formula & space group & system & method & remark & result \\
\hline
orthorhombic Ba2CdNpS5 & Cmc21 & - & r2SCAN+rVV10 & - & magnetic moment 0.33 μB/atom \\
tetragonal Al2PuAmO6 & I-42m & - & r2SCAN+U & - & aluminum electric field gradient (Vzz) 0.70 ×10²¹ V/m²; EFG asymmetry parameter η at the Al site 0.00; Al quadrupolar coupling constant CQ (absolute value) 2.50 MHz; highest ν_NQR(Al) 0.749 MHz \\
tetragonal MnIr(110) deposited on cubic TmMg(110), lattice match 4 & - & - & r2SCAN+rVV10 & - & work of separation (WoS) 3.63 J/m^2; d_min (film–substrate) 2.58 Å; work function of the film minus that of the substrate 1.07 eV \\
trigonal AgNiGaF6 & P-31c & at T = 300 K & r2SCAN+U & - & third- to second-order force ratio F3/F2 in percent at classical thermal displacements 20; four-phonon scattering as a percentage of all scattering of heat-carrying phonons 16; coherences' conductivity κC as a percentage of total lattice thermal conductivity 16 \\
monoclinic BaPd2S4 & P21/m & V(S), 2e site, x = 0.8, y = 0.25, z = 0.51, in the growth limit that most favours the defect & r2SCAN with HSE06 band edges & - & E_f(q = +2, EF = E_VBM) 0.91 eV; E_f(q = +1, EF = E_VBM) 0.04 eV; E_f(q = 0, EF = E_VBM) 0.59 eV \\
Ti5Co2 & C2/c & at 10 GPa & r2SCAN & doubtful: the cell's symmetry or starting geometry may have kept it from a lower structure & a 13.24 Å; b-axis length 5.552 Å; c lattice constant 5.396 Å; ρ 5.983 g/cm3; average nearest-neighbor distance 2.280 Å; minimum first-shell coordination distance d_min of Ti 2.172 Å \\
monoclinic PdSiSe3 & C2/m & - & r2SCAN+rVV10 & - & ρ 5.17 g/cm3; formation energy ΔEcp relative to the most competing phases -1 meV per atom; cohesive energy of the solid 3.93 eV atom⁻¹ \\
monoclinic RbPF6 & C2/m & - & HSE06+BSE & - & ground-state direct-exciton binding energy 3.225 eV; optical gap (lowest bright exciton) 7.853 eV; BSE refractive index at 589 nm 1.374 \\
TiSi2(111) (Fddd) deposited on cubic Mo3Si(100) & - & - & r2SCAN+rVV10 & - & work of separation (WoS) 4.06 J/m^2; d_min (film–substrate) 2.36 Å; work function of the film minus that of the substrate 0.488 eV \\
monoclinic CaYAlTiO6 & Pc & - & r2SCAN & - & ρ 4.68 g/cm3; formation energy ΔEcp relative to the most competing phases 9 meV per atom; cohesive energy of the solid 6.69 eV atom⁻¹ \\
rhombohedral ScSiSe3 & R-3 & at T = 300 K & r2SCAN+rVV10 & - & a-axis phonon thermal conductivity κph 11 W/(m·K); LTC along the b-axis 11 W/(m·K); lattice part of the thermal conductivity along c 1.7 W/(m·K) \\
orthorhombic MgIrIn & Fddd & - & r2SCAN & - & ε2 at 3 eV excluding the intraband (Drude) term 9.2; ε2 at 5 eV excluding the intraband (Drude) term 9.8 \\